Simulation summary

Within r2SCAN+rVV10, Bi1 Br1 O2 Sr1 (Cmmm) is found to have a cell volume of 420.8 Å³, a number of atoms in the cell of 20 and a volume per atom of 21.04 Å³.
Within PBEsol, Co4 Hf3 V1 (P4/mmm) is found to have a conventional cell volume (8 atoms) of 113.6 Å³ and a volume per atom of 14.20 Å³.
Cs2 N2 S1 (R-3m) was studied in PBEsol, where its volume of the conventional unit cell (hexagonal axes) equals 411.7 Å³, its number of atoms in the cell equals 15 and its volume per atom equals 27.45 Å³.
GeZnO2 (P3m1) was studied in revPBE, where its cell volume equals 185.1 Å³ and its number of atoms in the cell equals 12.
Within r2SCAN, Mo1 Ta1 W2 (Imm2) is found to have a unit cell volume (Z = 2) of 130.2 Å³ and a volume per atom of 16.27 Å³.
Within PBEsol, TiTaMoRu3 (P3m1) is found to have a volume of the unit cell of 88.51 Å³ and a number of formula units Z of 1.
SrBiO2I (Cmcm) was studied in r2SCAN, where its unit-cell volume equals 466.6 Å³ and its number of atoms in the cell equals 20.
Within r2SCAN+rVV10, Ag4Hf3S8 (P4332) is found to have a cell volume (60 atoms) of 1253 Å³ and a volume per atom of 20.89 Å³.
Within r2SCAN+rVV10, rock-salt barium selenide is found to have a volume of the conventional unit cell of 288.6 Å³ and a number of formula units Z of 4.
Ni1 Sn3 Tb1 (Pm-3m) was studied in PBE, where its volume of the conventional unit cell equals 339.0 Å³, its number of formula units Z equals 3 and its volume per atom equals 22.60 Å³.
Within HSEsol, Cd1 Hg3 Mg8 Se12 (P1) is found to have a conventional cell volume of 638.2 Å³ and a number of atoms in the cell of 24.
Within r2SCAN, LaVAl2 (R-3m) is found to have a volume of the unit cell (hexagonal axes, 12 atoms) of 287.3 Å³.
ScTiAl6 (P-6m2) was studied in HSE06, where its volume of the unit cell equals 131.0 Å³ and its number of atoms in the cell equals 8.
Within PET-OMat-S (machine-learned potential), Ge1 Ni2 Ru2 Si3 (Pm) is found to have a unit cell volume of 106.7 Å³, a number of atoms in the cell of 8 and a volume per atom of 13.33 Å³.
Within PBEsol, Pb2 Se1 Te3 Zn2 (Pmmm) is found to have a cell volume of 218.1 Å³ and a number of atoms in the cell of 8.
Eu2Mg4SiGe3 (Amm2) was studied in PET-OMat-S (machine-learned potential), where its cell volume V equals 451.0 Å³, its number of formula units Z equals 2 and its volume per atom equals 22.55 Å³.